According to r²SCAN, MnMo2O7 (C2/c) has an elastic shear modulus of 15 GPa and an elastic modulus (E) of 37 GPa.
At the r²SCAN level, rhombohedral TiV₃O₆ (R3) shows an elastic shear modulus of 99 GPa and an elastic modulus (E) of 258 GPa.